{"formula": "orthorhombic Cs4Ge(P2Se6)2", "sg": "#29", "xc": "r²SCANh", "volume of the unit cell [Å³]": 2874, "number of formula units Z": 4}
{"formula": "rhombohedral ordered Cd0.2Hg0.4Zn0.4Se", "sg": "#160", "xc": "Stillinger-Weber (force field)", "volume of the unit cell (hexagonal axes, 30 atoms) [Å³]": 771.9}
{"formula": "rhombohedral SiGe", "sg": "#166", "xc": "PBEsol", "unit cell volume (hexagonal axes) [Å³]": 257.4, "number of formula units Z": 6, "volume per atom [Å³]": 21.45}
{"formula": "tetragonal Ag4Cl3Br", "sg": "#123", "xc": "GFN1-xTB (tight binding)", "conventional cell volume [Å³]": 159.2, "number of formula units Z": 1, "volume per atom [Å³]": 19.90}
{"formula": "monoclinic Ba5Bi2O2", "sg": "#12", "xc": "r²SCAN+rVV10", "unit cell volume [Å³]": 615.6, "number of formula units Z": 2, "volume per atom [Å³]": 34.20}
{"formula": "monoclinic Fe5Mn2Ni5", "sg": "#12", "xc": "PET-OMat-S (machine-learned potential)", "cell volume V [Å³]": 269.6, "number of formula units Z": 2}
{"formula": "La3RhIr2Sn3", "sg": "P-62m", "xc": "r2SCAN", "volume of the conventional unit cell [Å³]": 207.4, "number of atoms in the cell": 9, "volume per atom [Å³]": 23.04}
{"formula": "monoclinic AlWO4", "sg": "#12", "xc": "r2SCAN", "volume of the conventional unit cell [Å³]": 277.9, "number of formula units Z": 4, "volume per atom [Å³]": 11.58}